DFT results

orthorhombic BaI2 (Pnma) was studied in PBE, where its cell volume V equals 527.9 Å³ and its number of formula units Z equals 4.
Within MACE-MPA-0 (machine-learned potential), Co1 Fe1 Mn1 (I4mm) is found to have a cell volume V of 67.14 Å³, a number of atoms in the cell of 6 and a volume per atom of 11.19 Å³.
Within r2SCAN, In3 P4 Tl1 (P4̄3m) is found to have a cell volume V of 209.5 Å³, a number of formula units Z of 1 and a volume per atom of 26.19 Å³.
Within r2SCAN, CaLa3Rh4O14 (Pmna) is found to have a cell volume V (Z = 2) of 558.4 Å³ and a volume per atom of 12.69 Å³.
Mo1 S6 Se2 W3 (P3m1) was studied in GFN1-xTB (tight binding), where its cell volume V (12 atoms) equals 210.4 Å³.
Ag1 Cu1 In1 Pd3 (P3m1) was studied in PBEsol, where its cell volume V equals 91.17 Å³, its number of atoms in the cell equals 6 and its volume per atom equals 15.19 Å³.
Within r2SCAN, CaC2-I (I4/mmm) is found to have a cell volume V (6 atoms) of 96.08 Å³.
Within r2SCAN, Ni1 Pt5 (P6̄2m) (remark: doubtful) is found to have a cell volume V (6 atoms) of 88.89 Å³.
Within MACE-MPA-0 (machine-learned potential), AsGaSc2N4 (Pm) is found to have a cell volume V of 108.7 Å³ and a number of formula units Z of 1.
Within r2SCAN, O6 Si2 Sn1 (C222) is found to have a cell volume V of 290.1 Å³, a number of atoms in the cell of 18 and a volume per atom of 16.12 Å³.
Nb1 Os3 Ta4 (Pmmm) was studied in r2SCAN, where its cell volume V (Z = 1) equals 130.5 Å³.
B3 Ba1 C2 N1 (Cmcm) was studied in r2SCAN, where its cell volume V equals 377.7 Å³ and its number of formula units Z equals 4.
Within HSE06, CeRu2BP (Cmcm) is found to have a cell volume V of 299.5 Å³ and a number of atoms in the cell of 20.
Within HSE06, Mo5 Ta1 (P2/m) is found to have a cell volume V of 94.70 Å³ and a number of formula units Z of 1.
Ga5 Lu1 Ni1 (P4/mmm) was studied in PET-MAD-S 1.6 (machine-learned potential), where its cell volume V (Z = 1) equals 115.8 Å³.
Within BEEF-vdW, Fe1 Ni2 Ta1 (I4/mmm) is found to have a cell volume V (8 atoms) of 101.2 Å³ and a volume per atom of 12.65 Å³.
Within r2SCAN+rVV10, Na2 Ni1 O6 Os1 (P2₁/c) is found to have a cell volume V of 209.8 Å³, a number of atoms in the cell of 20 and a volume per atom of 10.49 Å³.
chalcopyrite BeGeAs₂ was studied in HSE06, where its cell volume V (Z = 4) equals 315.4 Å³.
Within r2SCAN, Ni1 O4 Zn2 (Imma) is found to have a cell volume V (Z = 4) of 284.4 Å³ and a volume per atom of 10.16 Å³.
In1 Nb1 Ti2 (Cmmm) was studied in HSE06, where its cell volume V equals 146.2 Å³, its number of atoms in the cell equals 8 and its volume per atom equals 18.28 Å³.
Within r2SCAN+rVV10, Au3 Cs1 (R3̄m) is found to have a cell volume V (hexagonal axes) of 364.0 Å³, a number of atoms in the cell of 12 and a volume per atom of 30.33 Å³.
Ba5 Hf4 K1 O18 Ru1 Tc1 (P2/m) was studied in r2SCAN, where its cell volume V (30 atoms) equals 416.7 Å³ and its volume per atom equals 13.89 Å³.
Within PET-OMAD-S (machine-learned potential), Pb1 Se3 Te1 Zn3 (Pmm2) is found to have a cell volume V (8 atoms) of 217.9 Å³.
Er2UCo2 (C2/c) was studied in r2SCAN, where its cell volume V equals 403.8 Å³ and its number of atoms in the cell equals 20.
Within LDA, In2Sb2S3Se3 (R3m) is found to have a cell volume V (hexagonal axes) of 704.1 Å³ and a number of atoms in the cell of 30.
Ge1 Si9 (Cm) was studied in r2SCAN, where its cell volume V equals 407.0 Å³ and its number of formula units Z equals 2.
CsFeO2 (I-42d) was studied in HSE06, where its cell volume V (Z = 4) equals 296.6 Å³.
SrCr3Ga5 (P4/nmm) was studied in r2SCAN, where its cell volume V equals 326.0 Å³ and its number of atoms in the cell equals 18.
Al2 La1 Mg6 (P4/mmm) was studied in AM05, where its cell volume V (9 atoms) equals 207.8 Å³.
Fr2 Mn1 O6 Te1 (P3̄m1) was studied in r2SCAN+U, where its cell volume V equals 195.6 Å³ and its number of formula units Z equals 1.
Within MACE-MPA-0 (machine-learned potential), Co1 F2 (P4₂/mnm) (remark: not the ground state) is found to have a cell volume V of 74.67 Å³, a number of formula units Z of 2 and a volume per atom of 12.44 Å³.
Na2 O4 Sb1 Y1 (P2/m) was studied in r2SCANh, where its cell volume V equals 111.1 Å³ and its number of atoms in the cell equals 8.